{"formula": "Sn2Se3", "sg": "Pnma", "xc": "hybrid DFT (HSE06)", "calculated smallest direct gap [eV]": 0.85}